DFT results

Crystal; Symmetry; System; Method; Result
La3Ni; P21/m; -; r2SCAN meta-GGA; minimum La–Ni interatomic distance 2.82 angstrom
rock-salt CsBr; -; p-type conduction; HSE06 with spin–orbit coupling; "maximum S²σ/τ at room temperature 33 ×10¹⁰ W/(m K² s); maximum S²σ/τ at 600 K 48 ×10¹⁰ W/(m K² s); maximum S²σ/τ at 900 K 50 ×10¹⁰ W/(m K² s)"